Calculated properties

Ba3Mn2RuO9 [R3m, rhombohedral]; r2SCAN meta-GGA; average spin moment per Ru atom including induced moments: 1.8 μ_B
ZrMnC [P-62m, hexagonal]; r2SCAN meta-GGA; average spin moment per Mn atom including induced moments: 2.56 μ_B